compound & symmetry & theory & remark & result \\
\hline
SrLi$_{2}$SiTe$_{4}$ & No. 113 & DFT-r2SCAN & - & conventional cell volume 515.4 Å³; number of formula units Z 2 \\
V5RhAl2 & P-4m2 & DFT-PBEsol & - & cell volume V 106.3 Å³; number of formula units Z 1 \\
K$_{2}$BeO$_{2}$ & No. 14 & MACE-MPA-0 (machine-learned potential) & - & cell volume (Z = 4) 341.7 Å³ \\
strontium cyanamide (SrCN$_{2}$) & No. 140 & DFT-r2SCAN & - & volume of the conventional unit cell 223.4 Å³; number of atoms in the cell 16; volume per atom 13.96 Å³ \\
NiGeO$_{3}$ & No. 51 & r2SCAN+U & - & cell volume V (10 atoms) 110.5 Å³ \\
ScYN$_{2}$ & No. 123 & LAK & - & conventional cell volume 53.84 Å³; number of formula units Z 1 \\
CuNi$_5$SiAs$_2$ & Amm2 & DFT-r2SCAN & - & volume of the unit cell 217.8 Å³; number of formula units Z 2 \\
Zr3B4Bi2 & P-6m2 & DFT-r2SCAN & - & cell volume 150.3 Å³; number of formula units Z 1 \\
Ti$_{7}$Al$_{3}$B$_{20}$ & No. 47 & DFT-r2SCAN & - & volume of the unit cell (30 atoms) 253.2 Å³; volume per atom 8.440 Å³ \\
cubic calcium manganite & - & DFT (LDA) & not the ground state & volume of the unit cell 49.89 Å³; number of atoms in the cell 5; volume per atom 9.979 Å³ \\
beta-PbO & Pbcm & rev-vdW-DF2 & - & unit cell volume 167.8 Å³; number of formula units Z 4 \\
BaSnGeSbAs & No. 25 & DFT-HSE06 & - & cell volume V (Z = 4) 632.4 Å³; volume per atom 31.62 Å³ \\
Ti$_{4}$VNi$_{2}$Cu & No. 123 & DFT-r2SCAN & - & volume of the unit cell (8 atoms) 112.6 Å³ \\
Ag$_{2}$Mo$_{3}$Te$_{3}$O$_{16}$ & No. 5 & DFT-r2SCAN & - & conventional cell volume 685.0 Å³; number of atoms in the cell 48 \\
SrNbO$_{3}$ & No. 221 & DFT-PBEsol & - & unit cell volume (5 atoms) 64.90 Å³; volume per atom 12.98 Å³ \\
Sb$_{24}$BAs$_{7}$S$_{48}$ & No. 8 & DFT-r2SCAN & - & unit cell volume 4066 Å³; number of formula units Z 2 \\
MgZn3S3Te & P3m1 & r2SCAN-L & - & cell volume V (8 atoms) 180.0 Å³ \\
PdHgSn & No. 216 & DFT-r2SCAN & - & unit cell volume (12 atoms) 266.0 Å³ \\
MnFeNi4 & C2/m & DFT-r2SCAN & - & unit-cell volume 134.9 Å³; number of formula units Z 2 \\
Mo3S4 & R-3 & BEEF-vdW & - & unit cell volume (hexagonal axes, Z = 6) 821.4 Å³ \\
spinel CuGa2O4 & Fd-3m & DFT-PBEsol & - & unit cell volume (Z = 8) 579.7 Å³ \\
Zr9SiAs8 & R-3 & DFT-r2SCAN & - & unit cell volume (hexagonal axes) 1096 Å³; number of atoms in the cell 54 \\
ordered BaS$_{0.2}$Se$_{0.8}$ & No. 71 & DFT-HSE06 & - & unit cell volume 714.1 Å³; number of atoms in the cell 20 \\
Pt2Ni3Cu & P4/mmm & DFT-r2SCAN & doubtful & unit cell volume (Z = 1) 74.42 Å³ \\
iridium monosilicide (IrSi) & No. 198 & DFT-r2SCAN & - & volume of the unit cell 106.5 Å³; number of formula units Z 4 \\
ZrMo$_{2}$N$_{3}$ & No. 187 & DFT-PBEsol & - & unit cell volume (12 atoms) 124.9 Å³ \\
In$_{2}$Au$_{4}$SbBi & No. 69 & PET-MAD-S 1.6 (machine-learned potential) & - & cell volume 758.9 Å³; number of formula units Z 4 \\
InBN2 & Cm & DFT-PBEsol & - & volume of the unit cell (16 atoms) 161.2 Å³ \\
ThSi2-type barium digermanide & No. 141 & DFT-PBEsol & - & volume of the unit cell (12 atoms) 327.9 Å³ \\
GeSiO$_{4}$ & No. 69 & DFT-PBEsol & - & unit cell volume 934.0 Å³; number of formula units Z 8; volume per atom 19.46 Å³ \\
Y$_{3}$CoO$_{6}$ & No. 36 & r2SCAN+rVV10 & - & cell volume V 525.6 Å³; number of atoms in the cell 40 \\
PtFe$_{2}$ & No. 225 & HSE12s & - & unit cell volume (12 atoms) 210.3 Å³ \\